DFT results

| compound | symmetry | theory | remark | result |
|---|---|---|---|---|
| Zn6SSe2Te3 | Pm, monoclinic | DFT (PBEsol) | - | unit-cell volume (Z = 1) 293.6 Å³; volume per atom 24.47 Å³ |
| Ge4SnSiN8 | I-4 | DFT (PBE) | - | volume of the unit cell 336.0 Å³; number of formula units Z 2; volume per atom 12.00 Å³ |
| Zr3CN2 | P-3m1, trigonal | DFT (r2SCAN) | - | volume of the conventional unit cell (6 atoms) 74.49 Å³ |
| Mg2CdHgSSe3 | Amm2 | SG4 | - | unit cell volume 421.2 Å³; number of formula units Z 2 |
| ScInPo2 | P-3m1, trigonal | DFT (PBEsol) | - | unit cell volume (Z = 1) 127.5 Å³; volume per atom 31.87 Å³ |
| MgGeO3 | Pbca, orthorhombic | DFT (r2SCAN) | - | unit-cell volume (80 atoms) 901.6 Å³ |
| FeScF6 (iron scandium fluoride) | Fm-3m, cubic | hybrid DFT (HSE06) | - | conventional cell volume 491.2 Å³; number of atoms in the cell 32 |
| HfNbO4 | Pc | DFT (PBE) | - | unit-cell volume 137.1 Å³; number of formula units Z 2 |
| Ba3SrAu8Al4Sn4 | I4mm | SOGGA11 | - | unit cell volume (40 atoms) 982.9 Å³; volume per atom 24.57 Å³ |
| In2NAs | P3m1 | PET-MAD-S 1.6 (machine-learned potential) | - | unit cell volume (Z = 1) 85.72 Å³; volume per atom 21.43 Å³ |
| LaFe3O4 | Pm-3n | DFT (PBEsol) | doubtful | unit cell volume (16 atoms) 176.3 Å³ |
| BaBi2ZrO6 (barium bismuth zirconium oxide) | R3, rhombohedral | DFT (r2SCAN) | - | volume of the conventional unit cell (hexagonal axes) 492.3 Å³; number of atoms in the cell 30 |
| IrF9 (iridium fluoride) | R-3, rhombohedral | DFT (PBE) | - | unit cell volume (hexagonal axes, Z = 3) 889.8 Å³; volume per atom 29.66 Å³ |
| Ca3MoO6 | C2/m | DFT (PBEsol) | - | unit cell volume (20 atoms) 258.0 Å³ |
| Li2CdSiTe4 | I-42m | DFT (r2SCAN) | - | volume of the unit cell (16 atoms) 489.3 Å³ |
| InSe | Pnma | DFT (LDA) | - | unit cell volume 200.0 Å³; number of formula units Z 4 |